DFT results

We ran SCAN+rVV10 on Ba$_{2}$Cr$_{4}$As$_{4}$N (Pmmm, No. 47) (nonmagnetic calculation) (remark: doubtful: it includes the strain energy of another functional's geometry) and found that its energy relative to the FM-initialized state is 661.5 meV per Cr atom.